Simulation summary

Ti3WN6 in Ia-3
functional: r2SCAN
density: 6.43 g/cm³
cohesive energy: 6.31 eV/atom

V2CrSi in Ama2
functional: r2SCAN
density: 6.19 g/cm³
cohesive energy: 4.81 eV/atom
states at Fermi level: 0.455 per eV per atom

Ti2Pt6B in Fm-3m
functional: r2SCAN
density: 15.98 g/cm³
mean distance to the nearest neighbour: 2.265 Å
lattice constant a: 8.097 Å
mean distance from the Pt site to its first shell of neighbours: 2.093 Å

zinc-blende GaAs in F-43m
functional: r²SCAN+rVV10
density: 5.34 g/cm³
cohesive energy: 3.49 eV/atom
measured: density 5.3169 g/cm³ (single crystal, 298 K), cohesive energy 146 kcal/mol (ZnS type, atomization enthalpy at 298 K, thermochemical cycle)